Simulation summary

According to HSE06 with spin-orbit coupling where it matters, at 300 K, ZrOSe (P2₁3) has a HSE06 electron DOS mass of 2.67 m0.
According to HSE06 with spin-orbit coupling where it matters, at 300 K, In₂AlN₃ (Cmc2₁) has a HSE06 electron DOS mass of 0.18 m0.
At the HSE06 with spin-orbit coupling where it matters, at 300 K level, Zn4SeS3 (I-42m) shows a HSE06 electron DOS mass of 0.19 m0.